DFT results

## Ac2OTe2 (Ibam)
r²SCAN+rVV10 results
Te 5s electron count per atom (filled states): 1.6
tellurium 5s band centre (filled states only, valence band top at zero): -10.00 eV
Te 5p electron count per atom (filled states): 4.4
tellurium 5p band centre (filled states only, valence band top at zero): -1.55 eV

## tetragonal AlOsMn (No. 129), under uniaxial strain of -2% in the [100] direction
DFT (PBEsol) results
density of states within about 0.2 eV of the Fermi energy: 0.839 states/eV per atom
strain energy: 4.086 meV/atom
applied uniaxial stress (σ > 0 for tension): -1.049 GPa

## monoclinic Zn₂Mg₂S₃O (No. 8)
DFT (PBEsol) results
one-third of the trace of the high-frequency dielectric tensor: 5.145
mean long-wavelength refractive index: 2.268

## orthorhombic Y₅As₄Te (No. 71)
r²SCAN+rVV10 results
volume: 25.3 Å³ per atom

## rhombohedral BiAu₂AgBa₄ (No. 160), R3m chemical order, 25% hetero-pairs
DFT (PBEsol) results
volume: 32.7 Å³ per atom

## In3AlP4 (R-3m), +3% uniaxial strain along [0001]
DFT (r2SCAN) results
applied uniaxial stress (σ > 0 for tension): 3.175 GPa

## monoclinic TiTl₃Cl₆ (No. 14)
r²SCAN+U+rVV10 results
Js: 0.041 T

## tetragonal Rh₆RuTi (No. 123)
DFT (r2SCAN) results
distance between nearest rhodium atoms: 2.67 Å
Ru–Rh nearest-neighbor distance: 2.69 Å
Ti–Rh nearest-neighbor distance: 2.69 Å

## tetragonal ordered BaSn₂.₅Ge₀.₅ (No. 107)
DFT (r2SCAN) results
B0: 34 GPa

## Mg2RhP (Amm2)
hybrid DFT (HSE06) results
calculated bandgap: 0.00 eV

## orthorhombic Ir₂LaSrGe₄ (No. 38)
DFT (r2SCAN) results
CIELAB lightness: 74
CIE 1976 a* coordinate: 3
CIELAB b*: 7
chroma C*: 7

## orthorhombic GaLa₂SbO₇ (No. 74)
DFT (r2SCAN) results
average second-order on-site IFC of La atoms: 223 N/m
average second-order on-site IFC of Ga atoms: 181 N/m
average second-order on-site IFC of Sb atoms: 544 N/m
average second-order on-site IFC of O atoms: 183 N/m

## orthorhombic WMg₃N₄ (No. 31), Al_{Mg} defect, Wyck. 4b, frac. coords. 0.25 0.33 0.5
r²SCAN with HSE06 band edges results
remark: further charges may be stable
E(+1/0) - E_VBM: 3.74 eV
E_CBM - E(+1/0): 1.09 eV

## tetragonal LaKI₄ (No. 123)
LAK results
volume: 44.5 Å³ per atom

## trigonal HgNbZrC (No. 164)
DFT (r2SCAN) results
Vzz at the Zr nucleus: 4.59 ×10²¹ V/m²
η of the EFG at Zr: 0.00
magnitude of CQ(Zr): 19.6 MHz
highest Zr NQR frequency: 5.87 MHz
Vzz at the Nb nucleus: 4.54 ×10²¹ V/m²
η of the EFG at Nb: 0.00

## orthorhombic Ga₃CoZr₄ (No. 25)
DFT (r2SCAN) results
B0: 122 GPa

## cubic ordered Mg₀.₂₅Cd₀.₇₅S (No. 215), In_{Cd} defect
hybrid DFT (HSE06) results
E(+1/0) - E_VBM: 2.65 eV
E_CBM - E(+1/0): 0.04 eV

## monoclinic LiCsAs (No. 12)
r²SCAN+rVV10 shifted to the HSE06 gap results
calculated energy difference ΔE (absorption onset minus band gap): 0.56 eV
direct-transition absorption onset at α = 10 × 10⁴ cm⁻¹: 2.03 eV
α at 589 nm (direct transitions only): 12 per μm
ideal solar cell efficiency for a 0.5 μm thick absorber with direct absorption only: 16.6 %

## (C6H8N4)Cl2 (C2/m)
r²SCAN+rVV10 results
linear pressure coefficient of Eg: -163 meV/GPa
calculated bandgap volume deformation potential αV: 2.04 eV
calculated slope of the minimum direct gap vs. ln(V/V0): 1.86 eV
bulk modulus: 12.5 GPa

## Sc4SbP2 (Cmcm)
DFT (r2SCAN) results
absorptive part ε2 of the interband dielectric function averaged from 800 to 2500 nm: 14

## YBi(BO3)2 (R-3)
DFT (r2SCAN) results
strongest IR peak position: 1200 cm^-1
integrated molar absorption coefficient of the strongest IR band: 6684 km/mol
infrared intensity sum: 10893 km/mol
highest polar LO phonon frequency: 1345 cm^-1

## orthorhombic MnFe₅GeGa (No. 38)
DFT (r2SCAN) results
net magnetization: 1.79 Bohr magnetons per atom

## Pd4Si (Cmmm)
DFT (r2SCAN) results
electron-phonon resistivity at 300 K along the direction of highest conductivity: 5.49 micro-ohm cm

## trigonal Co₃Fe₂Ge (No. 164), uniaxial [0001] strain of -3%, laterally clamped
PBEsol+SOC results
calculated bandgap: 0.00 eV

## ordered Hf₀.₅Zr₀.₅O₂ (No. 7), Ta_{Hf}-V_{Zr} complex, chemically ordered alloy
PBE0 results
remark: the host may rearrange around Ta_Hf–v_Zr(0); Ta_Hf–v_Zr can rearrange into a lower defect
E(0/-1) - E_VBM: 2.06 eV

## Zn3Be2S5 (C2), (221) surface
DFT (r2SCAN) results
E_surf: 0.60 J/m2

## monoclinic Al₄P₆S₁₈ (No. 5)
r²SCAN+rVV10 results
ΔEf: -0.63 eV/atom

## trigonal ordered Hf₁.₅Ti₀.₅SnC (No. 156)
DFT (r2SCAN) results
DOS at the Fermi level: 0.40 per eV per atom

## InAlS2 (C2/m)
r²SCAN+rVV10 results
ΔEf: -0.93 eV/atom

## hexagonal Ga₃IrRh₂Zr₃ (No. 189)
DFT (r2SCAN) results
reflectance (λ = 450 nm): 52 %
reflectance (λ = 550 nm): 54 %
reflectance (λ = 633 nm): 49 %
reflectance (λ = 650 nm): 48 %

## triclinic Mn₂V₃SbP₆O₂₄ (No. 1)
r²SCAN+U shifted to the HSE06 gap results
direct-transition absorption onset at α = 1 × 10⁴ cm⁻¹: 3.27 eV
calculated energy difference ΔE (absorption onset minus band gap): 0.06 eV
direct-transition absorption onset at α = 10 × 10⁴ cm⁻¹: 5.52 eV
α at 589 nm (direct transitions only): 0.00 per μm
ideal solar cell efficiency for a 0.5 μm thick absorber with direct absorption only: 1.0 %

## orthorhombic Al₂Ga₂As₂O₉ (No. 55), Se_{As} defect
r²SCAN with HSE06 band edges results
zero-phonon line (ZPL) for hole capture at q = -1: 2.87 eV
Franck–Condon relaxation energy on hole trapping by the -1 charge state: 1.52 eV
mean phonon energy of the q → q + 1 hole-capture transition with q = -1: 41 meV
Huang–Rhys factor (lower bound) for hole capture in the -1 charge state: 37.4
classical activation barrier to radiationless hole capture at a centre of charge -1: 0.30 eV
free-to-bound emission peak (radiative hole capture, initial q = -1): 1.35 eV